formula	space group	theory	remark	B$_0$ [GPa]
V2Fe	P-3m1	HSE06	-	248
ilmenite-type NiMnO$_3$	-	r2SCAN+U	-	206
La$_2$In$_3$	P4/mbm, no. 127	r2SCAN	-	53
CoNi$_3$	I4/mmm, no. 139	r2SCAN	-	220
C$_8$H$_{13}$CdCl$_2$N$_5$O$_4$	P$\bar{1}$, no. 2	r2SCAN+rVV10	-	22
Na$_2$CuP	Cmcm, no. 63	r2SCAN+rVV10	-	39
Ca$_2$MgO$_3$	Immm, no. 71	BLYP	-	111
LaMgAu2Ga2	P-3m1	r2SCAN	-	90
ZrCuSn$_2$	P4/nmm, no. 129	r2SCAN	-	101
YCuSe$_2$	C2/m, no. 12	PET-OMAD-S (machine-learned potential)	-	55
Cs$_2$ZnHfS$_4$	Fddd, no. 70	r2SCAN+rVV10	-	19
La$_2$PtSn$_3$	Cm, no. 8	r2SCAN	-	74
Mn3ZnO4	P-43m	HSE06	not the ground state	128
CdAu$_5$Ag$_2$	Immm, no. 71	MACE-MPA-0 (machine-learned potential)	-	106
CaCuIn$_6$	P4/mmm, no. 123	r2SCAN	-	50
Pd$_4$Ga$_3$Si	R3, no. 146	r2SCAN	-	147